MgY2Te4 (R-3m) / optB88-vdW / hole mass (harmonic mean over directions): 0.607 m_e
Cd2SnGeP4 (I-4, #82), germanium-site vacancy (V(Ge)), Δμ at the growth limit of lowest defect ΔH_f / r2SCAN with HSE06 band edges / formation energy with Fermi level at valence band top (charge +2): 1.02 eV / formation energy with Fermi level at valence band top (charge +1): 1.48 eV / formation energy with Fermi level at valence band top (charge 0): 1.54 eV / formation energy with Fermi level at valence band top (charge -1): 3.06 eV / formation energy with Fermi level at valence band top (charge -2): 4.54 eV
Ag2Au3Zn2 (Immm, #71) / DFT-r2SCAN / states at Fermi level with spin-orbit coupling: 0.27 per eV per atom
Ti3CoS6 (R-3, #148), neutral titanium-site vacancy (V(Ti)) (site 1 of 2), 30-site supercell / PBEsol+DMFT (remark: doubtful: the result may owe much to the strain of another method's geometry) / largest lasting moment of a d shell in the paramagnet: 1.285 μB / largest instantaneous moment of a d shell: 1.726 μB
Sc10Ge3Bi3 (P-62m, #189) / DFT-r2SCAN / field gradient Vzz (Ge): 6.98 ×10²¹ V/m² / field gradient's asymmetry (Ge): 0.41 / quadrupole coupling size (Ge): 33.1 MHz / highest NQR line (Ge): 5.43 MHz / field gradient Vzz (Bi): 25.8 ×10²¹ V/m² / field gradient's asymmetry (Bi): 0.06
TiNb2Fe2Pd (I4mm, #107) / DFT-HSE06 (remark: doubtful: the cells may be in different spin or electronic states, so their differences needn't come from the stated change) / energy of mixing from Ti3Fe2Pd and Nb3Fe2Pd in the P4/mmm structure: 145.4 meV/atom
HfMn3Li8 (P3m1, #156) / DFT-PBEsol (remark: not the ground state) / density of states within about 0.4 eV of the Fermi level: 0.955 states/eV per atom / spin polarisation near the Fermi level: -50.89 % / largest spin moment on one atom: 3.811 μB
LuSi on Si(110), with segregated Y / DFT-r2SCAN / interface energy: 0.29 J/m²
W (Pm-3n), -2% uniaxial strain along [111] / GFN1-xTB (tight binding) / energy relative to the unstrained cell: 1.955 meV/atom / uniaxial stress, positive in tension: -1.710 GPa
AlSiS3 (P-31m, #162) / SOGGA / hole mass (harmonic mean over directions): 1.292 m_e
Ca5Ge3O11 (P-1), at 600 K / DFT-r2SCAN / lattice thermal conductivity (a): 1.5 W/(m K) / lattice thermal conductivity (b): 1.5 W/(m K) / lattice thermal conductivity (c): 1.2 W/(m K)
Sr3Ag3Au (C2/m, #12) / DFT-r2SCAN / nearest neighbours (Ag–Au): 2.77 Å / nearest neighbours (Ag–Ag): 2.79 Å / nearest neighbours (Sr–Ag): 3.23 Å / nearest neighbours (Sr–Au): 3.27 Å
Al6N5P (P31m, #157) / DFT-PBEsol / energy of formation: -1.2 eV/atom
C10H18O4Sn2 (P-1), (100) surface, ending in H (out of H3C2O2) over H2C (out of H3C), H, C, Sn, 2 H, H (out of H3C), H4O, C, H3C, H2C2O2 (out of H3C2O2) and C, from the bulk band edges / r2SCAN+rVV10 / surface ionization energy: 5.1 eV
(10-12) LaAlSi2 surface (P-3m1, #164), Al-terminated, with LaSi2 beneath / DFT-r2SCAN / surface energy: 0.8 J/m2
HfTa6Sn6 (P6/mmm, #191) / DFT-r2SCAN / quadrupole coupling size (Ta): 2727 MHz / highest NQR line (Ta): 545 MHz